Computed values

## TiNbGe2 (No. 65)
PET-OMAD-S (machine-learned potential) results
volume of the unit cell (Z = 2): 129.0 Å³
volume per atom: 16.12 Å³

## Na2MgCl4 (Pbam)
r²SCAN+rVV10 results
unit cell volume (Z = 2): 303.9 Å³

## Ir3Zn (Pmmm)
BEEF-vdW results
unit cell volume: 58.17 Å³
number of atoms in the cell: 4

## ZnNi3O4 (No. 166)
GGA-PBEsol results
volume of the conventional unit cell (hexagonal axes): 215.9 Å³
number of formula units Z: 3

## Hf4NiCu (No. 123)
SevenNet-0 (machine-learned potential) results
conventional cell volume: 111.2 Å³
number of atoms in the cell: 6

## B1 indium mononitride
DFT-LDA results
unit cell volume (8 atoms): 99.20 Å³

## GaSnSe3 (No. 162)
DFT-LDA results
volume of the unit cell: 248.9 Å³
number of formula units Z: 2

## LaYAl2O6 (R32)
r²SCAN results
unit cell volume (hexagonal axes, Z = 3): 316.5 Å³

## LaOH (Fddd)
r²SCAN+rVV10 results
volume of the unit cell: 831.0 Å³
number of atoms in the cell: 48

## K2AgAlAs2 (No. 72)
r²SCAN+rVV10 results
volume of the unit cell: 592.3 Å³
number of atoms in the cell: 24

## Mg4TeSSe2 (No. 6)
AM05 results
cell volume: 216.3 Å³
number of formula units Z: 1

## ThOSe (thorium oxide selenide) (No. 129)
GGA-PBEsol results
cell volume V: 111.6 Å³
number of formula units Z: 2
volume per atom: 18.60 Å³